Simulation summary

DFT (r2SCAN) predicts that MgHfGa (space group P63/mmc) has a product of resistivity and electron mean free path along the least favourable axis of 41.4 ×10⁻¹⁶ Ω m².

DFT (r2SCAN) predicts that the titanium tantalum boride Ti2Ta3B6 (space group #65) has a product of resistivity and electron mean free path along the least favourable axis of 29.6 ×10⁻¹⁶ Ω m².

DFT (r2SCAN) predicts that the lanthanum nickel zinc arsenide La2Ni4ZnAs3 (space group #115) has a product of resistivity and electron mean free path along the least favourable axis of 28.3 ×10⁻¹⁶ Ω m².

DFT (r2SCAN) predicts that LaPt4ZnAl2 (space group R-3m) has a product of resistivity and electron mean free path along the least favourable axis of 28.7 ×10⁻¹⁶ Ω m².

DFT (r2SCAN) gives intermetallic CaZr2Ni9 (space group #166) a product of resistivity and electron mean free path along the least favourable axis of 20.2 ×10⁻¹⁶ Ω m² and a charge-current spin polarization P_j of -6 %.

DFT (r2SCAN) predicts that intermetallic Fe3Zn5 (space group #65) has a product of resistivity and electron mean free path along the least favourable axis of 14.5 ×10⁻¹⁶ Ω m² and a charge-current spin polarization P_j of 75 %.

DFT (r2SCAN) predicts that Ti2SiSb3 (space group #115) has a product of resistivity and electron mean free path along the least favourable axis of 101 ×10⁻¹⁶ Ω m².

DFT (r2SCAN) gives intermetallic YSc3Hf (space group #51) a product of resistivity and electron mean free path along the least favourable axis of 90.8 ×10⁻¹⁶ Ω m².

DFT (r2SCAN) predicts that Sc3Pd4In2 (space group P-3m1) has a product of resistivity and electron mean free path along the least favourable axis of 26.4 ×10⁻¹⁶ Ω m².

DFT (r2SCAN) predicts that intermetallic La6MgGa2 (space group #71) has a product of resistivity and electron mean free path along the least favourable axis of 40.4 ×10⁻¹⁶ Ω m² and a charge-current spin polarization P_j of 4 %.

DFT (r2SCAN) predicts that intermetallic LaRu2 (space group #194) has a product of resistivity and electron mean free path along the least favourable axis of 14.3 ×10⁻¹⁶ Ω m².

DFT (r2SCAN) gives the yttrium ruthenium silicide YRuSi2 (space group #62) a product of resistivity and electron mean free path along the least favourable axis of 47.2 ×10⁻¹⁶ Ω m².